Calculated properties

Mo2RhAl in Pmmm, orthorhombic by DFT-LDA => calculated band gap 0.0 eV
Pt2InSn in Pmmn, orthorhombic by DFT (r2SCAN) => bulk modulus 138 GPa
CePd2In in P63/mmc, hexagonal by DFT (r2SCAN) => states at the Fermi level 0.72 per eV per atom
YbNiSi2 in Cmcm, orthorhombic by DFT (r2SCAN) => percent change of axes for 1 percent of volume (a) 0.44, percent change of axes for 1 percent of volume (b) 0.29, percent change of axes for 1 percent of volume (c) 0.27
Sc3CoNi in Pmmn, orthorhombic by DFT (r2SCAN) => net moment 0.0 μB/atom
Ti6Sb2N in P-3m1 by DFT (r2SCAN) => permittivity at 633 nm (ε1) -3.5, permittivity at 633 nm (ε2) 19
PdAuBi4 in P21/c, monoclinic by r²SCAN+rVV10 => states at the Fermi level 0.52 per eV per atom
Pb2MgWO6 in Pnma by DFT (r2SCAN) => vibrational free energy (50 K) 56 meV/atom, vibrational free energy (100 K) 53 meV/atom, vibrational free energy (200 K) 38 meV/atom, vibrational free energy (298 K) 16 meV/atom, vibrational free energy (600 K) -91 meV/atom, vibrational free energy (1000 K) -290 meV/atom
Cu3O2(PO4) in Cmc21 by DFT (r2SCAN) => elastic constant (C11) 188 GPa, elastic constant (C12) 23.8 GPa, elastic constant (C13) 63.2 GPa, elastic constant (C22) 56.0 GPa, elastic constant (C23) 10.1 GPa, elastic constant (C33) 166 GPa
Li2Hf2NbN5 in Cmcm, orthorhombic, no spin by DFT (r2SCAN) => calculated least direct gap 1.46 eV
La2Pd3InSn4 in P-4m2, tetragonal by DFT (r2SCAN) => absorption of a small sphere in water (400 to 700 nm) 17 μm²/μm³, absorption of a small sphere in water (700 to 1350 nm) 6.7 μm²/μm³
SnCl4·8H2O in C2/c, monoclinic by r²SCAN+rVV10 => calculated least direct gap 4.17 eV, calculated band gap with spin-orbit coupling 4.07 eV